Calculated properties

With LDA, we obtain for BY [P6<sub>3</sub>/mmc] a bulk elastic modulus of 85 GPa.